Computed values

Task: estimate the rVV10 result for C16H11N3 (space group P-1) (at 2 GPa).
Answer: m_h* (harmonic average over directions) 1.664 mₑ

Q: What does PBEsol+D3 give for Rb2CaMgSb2 (space group P-4m2, No. 115) (uniaxially strained by +1% along [001]) (remark: doubtful)?
A: The m_h* (harmonic average over directions) is 0.821 mₑ.

Q: What does DFT-r2SCAN give for ZnBiInS4 (space group Imma, No. 74) (remark: doubtful)?
A: The m_h* (harmonic average over directions) is 0.761 mₑ.

Q: What does optB88-vdW give for Ag3TiF7 (space group R3m, No. 160) (remark: doubtful)?
A: The m_h* (harmonic average over directions) is 3.366 mₑ.

Q: What does GLLB-SC give for ordered ScGa2Al0.5In0.5O6 (space group C2, No. 5) (remark: doubtful: the differences between the cells may be largely numerical noise or rounding)?
A: The m_h* (harmonic average over directions) is 2.813 mₑ.

Task: estimate the DFT-PBEsol result for ordered Na0.5Li0.5Ta0.25Nb0.75Te2 (space group Cm, No. 8).
Answer: m_h* (harmonic average over directions) 0.928 mₑ and alloy formation enthalpy from the P-3m1 parent compounds NaLiNb2Te4 and NaLiTa2Te4 -0.535 meV/atom

Q: What does DFT-r2SCAN give for ordered AlP0.25As0.5Sb0.25 (space group I-42m, No. 121)?
A: The m_h* (harmonic average over directions) is 0.321 mₑ.

Q: What does DFT-r2SCAN give for Ba2AgSbO6 (space group I4/m, No. 87) (uniaxially strained by -2.4% along [001]) (remark: doubtful: two programs disagree under PBEsol)?
A: The m_h* (harmonic average over directions) is 1.081 mₑ.

Task: estimate the TM result for SnGeO3 (space group Cmcm).
Answer: m_h* (harmonic average over directions) 0.669 mₑ

Task: estimate the TPSS result for ordered Si0.375Ge0.625O2 (space group P1, No. 1).
Answer: m_h* (harmonic average over directions) 3.979 mₑ

Q: What does DFT-r2SCAN give for ordered Hf0.75Ti0.25O2 (space group R-3m, No. 166) (P = 12 GPa)?
A: The m_h* (harmonic average over directions) is 0.737 mₑ.

Q: What does SCAN+rVV10 give for In7GaSe4S4 (space group P3m1) (at 1 GPa)?
A: The m_h* (harmonic average over directions) is 0.290 mₑ.

Task: estimate the DFT (LDA) result for SiGeS4 (space group I-4) (-3% biaxial strain in the (100) plane, other dimensions held) (remark: doubtful).
Answer: m_h* (harmonic average over directions) 1.024 mₑ

Task: estimate the DFT-PBEsol result for ordered Cs0.25Rb0.75PbI3 (space group Pm, No. 6).
Answer: m_h* (harmonic average over directions) 0.740 mₑ, Hill-averaged shear modulus G_H 6.29 GPa, Young's modulus (Voigt–Reuss–Hill average) 16.36 GPa, highest zone-center phonon frequency of the computed cell 118.0 cm^-1, alloy formation enthalpy from the Pnma parent compounds CsPbI3 and RbPbI3 -0.155 meV/atom and ν_VRH 0.300

Task: estimate the revTPSS result for SeOCl2 (space group Pca21, No. 29) (remark: doubtful).
Answer: m_h* (harmonic average over directions) 2.835 mₑ

Task: estimate the HISS result for C5H5BrClN (space group Pca21, No. 29) (remark: doubtful).
Answer: m_h* (harmonic average over directions) 3.932 mₑ

Q: What does r2SCAN+D3(BJ)-ATM give for CaS2 (space group C2/c, No. 15) (remark: doubtful)?
A: The m_h* (harmonic average over directions) is 1.125 mₑ.

Q: What does v2-sregTM give for SrCa5Te6 (space group C2/m, No. 12)?
A: The m_h* (harmonic average over directions) is 0.360 mₑ.

Task: estimate the r2SCAN+rVV10 result for CTe2 (space group Pa-3, No. 205).
Answer: m_h* (harmonic average over directions) 0.673 mₑ

Task: estimate the BLYP result for ScHOSe (space group P21/m, No. 11).
Answer: m_h* (harmonic average over directions) 0.679 mₑ

Q: What does HISS give for Ba2Cu2HfSe4S (space group Cm, No. 8)?
A: The m_h* (harmonic average over directions) is 0.454 mₑ and the alloy formation enthalpy from the C2/m parent compounds Ba2Cu2HfS5 and Ba2Cu2HfSe5 is 8.356 meV/atom.

Task: estimate the DFT-r2SCAN result for dolomite CaMgC2O6 (remark: doubtful).
Answer: m_h* (harmonic average over directions) 4.093 mₑ

Task: estimate the DFT-PBEsol result for CuAlSeS (space group Cc, No. 9).
Answer: m_h* (harmonic average over directions) 0.452 mₑ, Hill-averaged shear modulus G_H 32.23 GPa, Young's modulus (Voigt–Reuss–Hill average) 85.42 GPa, highest zone-center phonon frequency of the computed cell 424.7 cm^-1, ν_VRH 0.325 and aggregate compressional wave velocity V_P 5.397 km/s

Task: estimate the DFT-r2SCAN result for LaAuSe2 (space group Pc).
Answer: m_h* (harmonic average over directions) 0.833 mₑ